Calculated properties

r2SCAN meta-GGA predicts that monoclinic intermetallic AgZn2Al6 (C2/c) has a distance to the convex hull of 125 meV atom⁻¹, a cohesive energy per atom of 2.93 eV/atom, an electronic density of states at the Fermi level N(EF) of 0.34 per eV per atom, an unenhanced Sommerfeld coefficient γ of 7.20 mJ/(mol K²) and a density of 4.52 g cm⁻³. r2SCAN meta-GGA gives hexagonal intermetallic TiCuSn (P6_3mc) a distance to the convex hull of 8 meV atom⁻¹, a cohesive energy per atom of 4.18 eV/atom, an electronic density of states at the Fermi level N(EF) of 0.39 per eV per atom, an unenhanced Sommerfeld coefficient γ of 2.76 mJ/(mol K²), a density of 7.59 g cm⁻³ and a formation energy with SOC of -0.236 eV/atom. r2SCAN meta-GGA predicts that Sc4GaTe2Se (P2/m) has a distance to the convex hull of 34 meV atom⁻¹, a cohesive energy per atom of 4.55 eV/atom, an electronic density of states at the Fermi level N(EF) of 0.38 per eV per atom, an unenhanced Sommerfeld coefficient γ of 7.12 mJ/(mol K²), a density of 5.21 g cm⁻³ and a formation energy with SOC of -1.290 eV/atom. r2SCAN meta-GGA predicts that orthorhombic intermetallic Sc6FeRu5 (Immm) has a distance to the convex hull of 33 meV atom⁻¹, a cohesive energy per atom of 5.51 eV/atom, an electronic density of states at the Fermi level N(EF) of 0.59 per eV per atom, an unenhanced Sommerfeld coefficient γ of 16.7 mJ/(mol K²) and a density of 6.99 g cm⁻³. r2SCAN+rVV10 gives monoclinic Na2InPaTe4 (sodium indium protactinium telluride) (P2/m) a distance to the convex hull of 64 meV atom⁻¹, a cohesive energy per atom of 3.64 eV/atom, an electronic density of states at the Fermi level N(EF) of 0.36 per eV per atom, an unenhanced Sommerfeld coefficient γ of 6.80 mJ/(mol K²), a density of 5.93 g cm⁻³ and a formation energy with SOC of -0.919 eV/atom. r2SCAN meta-GGA gives tetragonal intermetallic Ta2MoAu (P4/mmm) a distance to the convex hull of 71 meV atom⁻¹, a cohesive energy per atom of 6.35 eV/atom, an electronic density of states at the Fermi level N(EF) of 0.70 per eV per atom, an unenhanced Sommerfeld coefficient γ of 6.64 mJ/(mol K²), a density of 15.85 g cm⁻³ and a formation energy with SOC of -0.133 eV/atom. r2SCAN+rVV10 gives orthorhombic SrRhSb2 (strontium rhodium antimonide) (Cmcm) a distance to the convex hull of 44 meV atom⁻¹, a cohesive energy per atom of 4.15 eV/atom, an electronic density of states at the Fermi level N(EF) of 0.50 per eV per atom, an unenhanced Sommerfeld coefficient γ of 4.76 mJ/(mol K²), a density of 7.03 g cm⁻³ and a formation energy with SOC of -0.809 eV/atom. r2SCAN meta-GGA predicts that Y2Zn5Sn (Cmcm) has a distance to the convex hull of 0.0 meV atom⁻¹, a cohesive energy per atom of 2.86 eV/atom, an electronic density of states at the Fermi level N(EF) of 0.34 per eV per atom, an unenhanced Sommerfeld coefficient γ of 6.48 mJ/(mol K²), a density of 6.67 g cm⁻³ and a formation energy with SOC of -0.502 eV/atom. r2SCAN meta-GGA gives HfRh4Zn3 (P4/mmm) a distance to the convex hull of 0.0 meV atom⁻¹, a cohesive energy per atom of 4.78 eV/atom, an electronic density of states at the Fermi level N(EF) of 0.33 per eV per atom, an unenhanced Sommerfeld coefficient γ of 6.16 mJ/(mol K²), a density of 11.52 g cm⁻³ and a formation energy with SOC of -0.709 eV/atom. r2SCAN meta-GGA gives tetragonal intermetallic Ti2AgAl (P4/mmm) a distance to the convex hull of 51 meV atom⁻¹, a cohesive energy per atom of 4.17 eV/atom, an electronic density of states at the Fermi level N(EF) of 0.59 per eV per atom, an unenhanced Sommerfeld coefficient γ of 5.56 mJ/(mol K²) and a density of 5.77 g cm⁻³. r2SCAN meta-GGA predicts that orthorhombic intermetallic ScFeAl (Amm2) has a distance to the convex hull of 1 meV atom⁻¹, a cohesive energy per atom of 4.46 eV/atom, an electronic density of states at the Fermi level N(EF) of 0.40 per eV per atom, an unenhanced Sommerfeld coefficient γ of 2.82 mJ/(mol K²) and a density of 4.36 g cm⁻³. r2SCAN meta-GGA gives cubic intermetallic Sc4IrAl (F-43m) a distance to the convex hull of 18 meV atom⁻¹, a cohesive energy per atom of 5.09 eV/atom, an electronic density of states at the Fermi level N(EF) of 0.57 per eV per atom, an unenhanced Sommerfeld coefficient γ of 8.10 mJ/(mol K²), a density of 5.26 g cm⁻³ and a formation energy with SOC of -0.615 eV/atom. r2SCAN meta-GGA gives monoclinic SrEu2UO6 (strontium europium uranium oxide) (P2_1/c) a distance to the convex hull of 36 meV atom⁻¹, a cohesive energy per atom of 6.27 eV/atom, an electronic density of states at the Fermi level N(EF) of 1.15 per eV per atom, an unenhanced Sommerfeld coefficient γ of 27.0 mJ/(mol K²), a density of 7.61 g cm⁻³ and a formation energy with SOC of -3.425 eV/atom. r2SCAN meta-GGA gives orthorhombic intermetallic Mg5PdAg2 (Pbam) a distance to the convex hull of 26 meV atom⁻¹, a cohesive energy per atom of 2.59 eV/atom, an electronic density of states at the Fermi level N(EF) of 0.32 per eV per atom, an unenhanced Sommerfeld coefficient γ of 5.92 mJ/(mol K²) and a density of 5.02 g cm⁻³. r2SCAN meta-GGA predicts that monoclinic Sc6Sb2TeSe3 (C2/m) has a distance to the convex hull of 45 meV atom⁻¹, a cohesive energy per atom of 4.75 eV/atom, an electronic density of states at the Fermi level N(EF) of 0.49 per eV per atom, an unenhanced Sommerfeld coefficient γ of 13.7 mJ/(mol K²), a density of 5.32 g cm⁻³ and a formation energy with SOC of -1.486 eV/atom. r2SCAN meta-GGA gives delta-niobium(III) nitride (NbN) a distance to the convex hull of 231 meV atom⁻¹, a cohesive energy per atom of 6.72 eV/atom, an electronic density of states at the Fermi level N(EF) of 0.43 per eV per atom, an unenhanced Sommerfeld coefficient γ of 2.02 mJ/(mol K²) and a density of 8.27 g cm⁻³. In the lab, it shows a cohesive energy of 7.405 eV per atom (NaCl type) and a density of 8.43 g/cm³ (B1 (NaCl)). In the lab, NbN (phase not stated) shows a Sommerfeld coefficient of 2.6 mJ/(mol K²) (low-temperature specific heat).